{"compound": "vacancy-ordered double perovskite Rb2SnBr6", "method": "WC", "unit cell volume (36 atoms) [Å³]": 1210}
{"compound": "Y2GaP3", "space_group": "Imm2, #44", "method": "r2SCAN+rVV10", "unit cell volume [Å³]": 3430, "number of atoms in the cell": 156, "volume per atom [Å³]": 21.99}
{"compound": "SrMo2O5", "space_group": "Pmma, #51", "method": "r2SCAN meta-GGA", "unit cell volume (Z = 2) [Å³]": 188.6}
{"compound": "Ba6Ni5O15", "space_group": "R32", "method": "PET-OMat-S (machine-learned potential)", "cell volume V (hexagonal axes, 78 atoms) [Å³]": 1122}
{"compound": "Y5GaTe4", "space_group": "I4/m, #87", "method": "r2SCAN+rVV10", "conventional cell volume (Z = 2) [Å³]": 570.0}
{"compound": "Li2Fe3TeO8", "space_group": "P63mc, #186", "method": "MACE-MPA-0 (machine-learned potential)", "volume of the conventional unit cell [Å³]": 313.9, "number of atoms in the cell": 28, "volume per atom [Å³]": 11.21}
{"compound": "MnAg7AuCu2", "space_group": "Cm, #8", "method": "r2SCAN meta-GGA", "volume of the conventional unit cell (Z = 2) [Å³]": 355.2}
{"compound": "4H-Si", "space_group": "P63/mmc, #194", "method": "DFT-LDA", "cell volume V [Å³]": 158.9, "number of atoms in the cell": 8, "volume per atom [Å³]": 19.86}
{"compound": "Ti2TaC2N", "space_group": "P-3m1", "method": "DFT (PBEsol)", "volume of the unit cell [Å³]": 60.67, "number of atoms in the cell": 6}
{"compound": "GeSi5C6", "space_group": "P31m, #157", "method": "DFT (PBEsol)", "unit-cell volume (Z = 1) [Å³]": 127.2}
{"compound": "Ti3Nb2Pd", "space_group": "P4/mmm", "method": "vdW-DF3-opt2", "unit-cell volume [Å³]": 98.71, "number of atoms in the cell": 6}
{"compound": "Ni2PtIrO8", "space_group": "Cmmm, #65", "method": "r2SCAN meta-GGA", "unit cell volume (Z = 2) [Å³]": 244.3, "volume per atom [Å³]": 10.18}